DFT results

[r2SCAN+rVV10] Cs2TlPaS4 [P2/m]: hole effective mass mh* at 8° from [100] = 0.46 m_e, m*h,b = 0.81 m_e, hole mass 8° off the ab-plane normal = 3.8 m_e
[r2SCAN+rVV10] Sr4AsSe2Cl [I4/mmm]: basal-plane hole effective mass = 0.52 m_e, hole effective mass along [001] = 1.1 m_e
[r2SCAN+rVV10] BaCaBiH [P4/nmm]: basal-plane hole effective mass = 1.0 m_e, hole effective mass along [001] = 3.0 m_e
[r2SCAN] CaAgPO4 [Cmcm]: hole effective mass along [001] = 0.80 m_e, m*h,b = 2.5 m_e, a-axis hole effective mass = 6.1 m_e
[r2SCAN] rubidium perchlorate [Pnma]: m*h,b = 15 m_e, hole effective mass along [001] = 20 m_e, a-axis hole effective mass = 41 m_e
[r2SCAN] Rb2SiP4O13 [P-1]: a-axis hole effective mass = 6.3 m_e
[r2SCAN] Li2TcO4 [I-42d]: basal-plane hole effective mass = 19 m_e, hole effective mass along [001] = 3.2 m_e
[r2SCAN+rVV10] CrSnSe3 [R-3]: basal-plane hole effective mass = 1.5 m_e, hole effective mass along [001] = 0.79 m_e